Within PBEsol, Zn₆SeSTe₄ (I222) is found to have a unit cell volume of 549.9 Å³ and a number of atoms in the cell of 24. Within PBE, AsGa₂Al₅N₈ (P4̄2m) is found to have a unit cell volume (Z = 1) of 184.6 Å³. ScYO₃ (P6₃/mmc) was studied in PET-MAD-S 1.6 (machine-learned potential), where its unit cell volume (Z = 2) equals 140.6 Å³. Within PET-OMAD-S (machine-learned potential), monoclinic WO3 (P21/c) (remark: doubtful) is found to have a unit cell volume of 438.2 Å³ and a number of formula units Z of 8. LiIr₂ (Fd3̄m) was studied in rMS-RPBEl, where its unit cell volume equals 378.5 Å³ and its number of atoms in the cell equals 24. Within r2SCAN, Ga₃AlN₄ (Amm2) is found to have a unit cell volume of 178.8 Å³, a number of atoms in the cell of 16 and a volume per atom of 11.17 Å³. ZrPdGe (Pnma) was studied in HISS+SOC, where its unit cell volume equals 202.9 Å³ and its number of atoms in the cell equals 12. NiPt₃Cu₈ (P3̄m1) was studied in r2SCAN, where its unit cell volume (Z = 1) equals 150.4 Å³. Within r2SCAN, Cs₂AgF₆ (I4/mmm) is found to have a unit cell volume of 371.2 Å³, a number of atoms in the cell of 18 and a volume per atom of 20.62 Å³. Within r2SCAN, LiBeB₄N₅ (Cmcm) is found to have a unit cell volume of 408.8 Å³ and a number of formula units Z of 4. Within r2SCAN+rVV10, MgBe₂Te₂Se (P3m1) is found to have a unit cell volume of 283.7 Å³ and a number of formula units Z of 2. K₂SrCr₂O₈ (R3̄m) was studied in r2SCAN+rVV10, where its unit cell volume (hexagonal axes) equals 565.9 Å³, its number of atoms in the cell equals 39 and its volume per atom equals 14.51 Å³. Within r2SCAN, CdO (Pm3̄m) is found to have a unit cell volume of 24.10 Å³, a number of atoms in the cell of 2 and a volume per atom of 12.05 Å³. Sc₅AgSeS₇ (R3m) was studied in r2SCAN, where its unit cell volume (hexagonal axes, Z = 3) equals 945.2 Å³. NbV₂S (Cmcm) was studied in r2SCAN, where its unit cell volume (16 atoms) equals 218.7 Å³ and its volume per atom equals 13.67 Å³. Fe3Al2Ga (P-3m1) was studied in r2SCAN (remark: doubtful), where its unit cell volume equals 75.53 Å³ and its number of formula units Z equals 1. Within MACE-MPA-0 (machine-learned potential), MoPt (Amm2) is found to have a unit cell volume (12 atoms) of 186.2 Å³. Within SCAN+rVV10, Mg₂PtZn₃ (R3̄m) is found to have a unit cell volume (hexagonal axes, 18 atoms) of 275.7 Å³ and a volume per atom of 15.32 Å³. monoclinic Ga₂S₃ (Cc) was studied in PBE+D3, where its unit cell volume equals 435.1 Å³ and its number of atoms in the cell equals 20. W₂Co (I4/mcm) was studied in EAM (force field), where its unit cell volume (Z = 4) equals 173.7 Å³. Within AM05, stannite Cu2CdSnSe4 (I-42m) is found to have a unit cell volume of 392.3 Å³ and a number of formula units Z of 2. Within r2SCAN+SOC, Al₃P₂Sb (P4̄m2) is found to have a unit cell volume of 278.7 Å³, a number of atoms in the cell of 12 and a volume per atom of 23.22 Å³. YAuPb (P63/mmc) was studied in PBEsol, where its unit cell volume (Z = 2) equals 141.1 Å³. Within PBEsol, In₃AlP₄ (I4̄2m) is found to have a unit cell volume of 766.3 Å³, a number of formula units Z of 4 and a volume per atom of 23.95 Å³. Within r2SCAN, TiMnBe₄ (F4̄3m) is found to have a unit cell volume of 236.2 Å³ and a number of atoms in the cell of 24. Within PBE, Cs₂RbInF₆ (Fm3̄m) is found to have a unit cell volume (40 atoms) of 891.3 Å³. Within HSE06+D3(BJ), Nb₂Se (P4/nmm) is found to have a unit cell volume (Z = 2) of 103.0 Å³. Within PET-OMAD-S (machine-learned potential), Hg₄SiGe₃S₄ (Cm) is found to have a unit cell volume of 526.0 Å³ and a number of formula units Z of 2. Within HSE06, Nb₂Mo₅W₅ (P2/c) is found to have a unit cell volume of 382.3 Å³ and a number of atoms in the cell of 24. Within PBEsol, In₄AlSb₅ (I4̄m2) is found to have a unit cell volume of 670.9 Å³ and a number of atoms in the cell of 20. Sr4Pd4Au4As4BiSb3 (I4mm) was studied in r2SCAN, where its unit cell volume (40 atoms) equals 928.5 Å³ and its volume per atom equals 23.21 Å³. Within r2SCAN+D3(BJ), TiNbS (P4/nmm) is found to have a unit cell volume of 98.06 Å³ and a number of formula units Z of 2.